1. BiPO4 [I4_1/a]: r2SCAN meta-GGA density 7.16 g/cm³, cohesive energy 4.88 eV/atom [lab value: BiPO4 (P21/m): density 6.323 g/cm³]
2. CoMnF4 [Cm]: r²SCAN+U density 4.55 g/cm³, energy above competing phases 30 meV/atom